DFT results

PET-OMat-S (machine-learned potential) gives Ba2Mn2As2O (P63/mmc) (remark: not the ground state) a volume of the unit cell (14 atoms) of 359.0 Å³ and a volume per atom of 25.64 Å³. LDA predicts that zinc-blende gallium bismuthide has a cell volume V (8 atoms) of 246.2 Å³.